Computed values

[WC] Na5InF8 (space group R-3m), started as C2/m (remark: doubtful: it includes the strain energy of another functional's geometry): formation energy = -2.68 eV per atom
[PBEsol] CoPt2 (space group I4/mmm): current weighted mean free path at 300 K = 32 nm, currents spin polarisation towards the majority = 77 %
[r2SCAN] PbBi2Nb2O9 (space group Cmc21), at 300 K: frequency below which heat is carried (50%) = 121 cm-1, frequency below which heat is carried (90%) = 514 cm-1
[HSE06] LiCr2SbO6 (space group R3): computed least direct gap = 4.14 eV, computed band gap with spin-orbit coupling = 4.13 eV
[r2SCAN+U] Cu5Mn2(PO4)4(OH)2 (space group P-1): elastic constant (C24) = -16.3 GPa, elastic constant (C25) = 0.1 GPa, elastic constant (C26) = 14.9 GPa, elastic constant (C34) = -2.3 GPa, elastic constant (C35) = -11.3 GPa, elastic constant (C36) = 2.0 GPa
[r2SCAN+rVV10] Cu3Ga5P2Se6 (space group I-43m): density = 5.28 g/cm³, energy above competing phases = 5 meV/atom, cohesive energy = 3.72 eV/atom
[r2SCAN] AgTi (space group Cmme), on the lattice of MgTi: electron-phonon coupling constant λ = 0.934, electrons' mean free path at 300 K = 4.081 nm
[r2SCAN+rVV10] cubic CaTe(100) deposited on cubic CaF2(111): work of separation = 0.50 J/m², shortest distance across = 2.29 Å, interface dipole = 0.81 eV
[HSE06] RbLaMo2O8 (space group P4/nnc): computed band gap = 5.31 eV
[PBEsol+DMFT] LaTi2CoIr (space group Cmcm): computed band gap = 0.00 eV
[r2SCAN with spin–orbit coupling] K2AtF (space group P4/nmm): valence spin splitting = 0.00 meV, valence spin splitting coefficient α = 0.00 eV Å, conduction spin splitting = 0.00 meV, conduction spin splitting coefficient α = 0.00 eV Å
[r2SCAN+rVV10] Te2SeO7 (space group Pmn21): volume = 15.1 Å³ per atom
[r2SCAN] Y2CuGa (space group P4/mmm): mean Bader basin volume (Y) = 16.9 Å³, mean Bader basin volume (Cu) = 25.0 Å³, mean Bader basin volume (Ga) = 28.7 Å³
[r2SCAN+U] olivine-type CaMnGeO4: net moment per magnetic atom with spins free to turn = 0.00 μB
[r2SCAN] Ta2VB3O12 (space group I41/amd): net magnetic moment = 0.00 μB per atom
[PBEsol] FrKCl2 (space group R-3m), (11-20) surface, 9.3 Å film: surface electron affinity = 1.52 eV
[r2SCAN shifted to the HSE06 gap] SrMnHfN3 (space group P21/m): refractive index at long wavelengths = 2.72, electronic permittivity = 7.40, refractive index at 589 nm = 3.53, birefringence at long wavelengths = 0.616, birefringence at 589 nm = 1.666, onset of direct absorption at 1 per μm = 2.01 eV
[HSE06 with spin–orbit coupling] InGaP (In content 31.25%)/ZnCdSe (Zn content 75%) heterostructure on Ge(110): hole barrier from the first layer into the second = 0.387 eV, computed first layer's gap = 1.93 eV, computed second layer's gap = 1.98 eV
[r2SCAN+U] MnGa4O8 (space group C2/m), at 300 K: lattice thermal conductivity (a) = 10 W/(m K), lattice thermal conductivity (b) = 27 W/(m K), lattice thermal conductivity (c) = 15 W/(m K)
[LDA] Fe3Al2Ge (space group P-3m1) (remark: doubtful: it includes the strain energy of another functional's geometry): formation energy = -0.30 eV per atom
[HISS] Mg4MnSe2Te3 (space group Imm2), on the lattice of Cd4MnSe2Te3: largest spin moment on one atom = 4.734 μB
[r2SCAN] NaPu2F7 (space group R-3m): sizes of spin moments (with spin-orbit coupling, Pu) = 4.15 μB
[r2SCAN+U] NiPdO3 (space group R-3): electrons per atom (filled shells, Ni 3d) = 8.2, band centre from the valence band top (filled shells, Ni 3d) = -2.77 eV, electrons per atom (filled shells, Pd 4d) = 7.9, band centre from the valence band top (filled shells, Pd 4d) = -3.66 eV, electrons per atom (filled shells, O 2p) = 4.9, band centre from the valence band top (filled shells, O 2p) = -3.39 eV
[r2SCAN] MnFe2Rh9 (space group P4/mmm): field gradient Vzz (Mn) = -0.47 ×10²¹ V/m², field gradient's asymmetry (Mn) = 0.00, quadrupole coupling size (Mn) = 3.72 MHz, highest NQR line (Mn) = 1.11 MHz, field gradient Vzz (Fe) = -0.66 ×10²¹ V/m², field gradient's asymmetry (Fe) = 0.00
[B3LYP] Mg3ZnO4 (space group Cmmm), +1% biaxial strain in the (001) plane: computed smallest direct gap = 5.656 eV
[OFR2] Zr2C (space group P-3m1): volume = 17.1 Å³ per atom
[r2SCAN] Sr3Rh4Sn4 (space group I-43m), (211) surface: surface energy = 1.05 J/m²
[PBEsol] Ta2Ni3PdAu2 (space group I212121): volume = 14.1 Å³ per atom
[r2SCAN] Y4P2SeS (space group P2/m): mean Bader basin volume (Y) = 15.3 Å³, mean Bader basin volume (P) = 30.3 Å³, mean Bader basin volume (Se) = 31.3 Å³, mean Bader basin volume (S) = 29.0 Å³
[r2SCAN with spin–orbit coupling] BaSnNb2O8 (space group C2/m): r2SCAN gap with the coupling = 4.73 eV
[r2SCAN] Mg2SiO4 (space group P-3m1): field gradient Vzz (Si) = -1.99 ×10²¹ V/m², field gradient's asymmetry (Si) = 0.00
[r2SCAN] Ir2Si on 4H-SiC(0001): interface energy = 1.10 J/m²